Simulation summary

r²SCAN+rVV10 gives InMgPdSb3 (P3m1) a total magnetic moment of 0.00 μB per formula unit.
r²SCAN+rVV10 predicts that Rb2ScCuP2 (P-4m2) has a magnetic moment of 0.00 μB per formula unit.